Calculated properties

| Formula | Space group | Functional | Result |
|---|---|---|---|
| Cu3AgIn3Sn | Pmm2, #25 | PBE | volume of the unit cell 154.9 Å³; number of atoms in the cell 8; volume per atom 19.36 Å³ |
| ordered Sr0.75Ca0.25S | Cmmm, #65 | HSE06 | conventional cell volume (16 atoms) 423.3 Å³ |
| Ca2Ir5SnSi2 | P4/mbm, #127 | r2SCAN | volume of the conventional unit cell 331.8 Å³; number of atoms in the cell 20 |
| Bi15Mg32TaO72 | P3, #143 | r2SCAN | cell volume 1373 Å³; number of atoms in the cell 120 |
| Hf3Mn2Ag | P4/mmm, #123 | OFR2 | volume of the unit cell 99.58 Å³; number of formula units Z 1 |
| Na2As2SnS6 | P-3, #147 | SevenNet-0 (machine-learned potential) | conventional cell volume 261.7 Å³; number of formula units Z 1 |
| In2GaAlO6 | P-6m2, #187 | PBE | volume of the conventional unit cell 117.4 Å³; number of formula units Z 1 |
| Sc3InTe6 | R3, #146 | r2SCAN | conventional cell volume (hexagonal axes) 934.2 Å³; number of atoms in the cell 30 |
| L12 ScAl3 | Pm-3m | TM | unit cell volume (4 atoms) 67.42 Å³ |
| Sc2S | P-3m1, #164 | r2SCAN+rVV10 | volume of the conventional unit cell (Z = 3) 186.1 Å³ |
| Rb2Mg3GeP4 | C222, #21 | r2SCAN | unit cell volume (20 atoms) 514.5 Å³ |
| U4Ru7Ge6 | Im-3m, #229 | PBE | unit-cell volume 575.6 Å³; number of atoms in the cell 34; volume per atom 16.93 Å³ |
| Mn3AlB | Pm-3m, #221 | SCAN | cell volume (Z = 1) 64.95 Å³; volume per atom 12.99 Å³ |
| zinc blende Si0.5Ge0.5 | - | PET-OMAD-S (machine-learned potential) | unit-cell volume 169.7 Å³; number of atoms in the cell 8 |
| AgBiIn4Se8 | R3m | r2SCAN+rVV10 | cell volume V (hexagonal axes) 1138 Å³; number of formula units Z 3 |
| CsNaAu2S2 | Cm | r2SCAN+rVV10 | cell volume V 352.2 Å³; number of atoms in the cell 12 |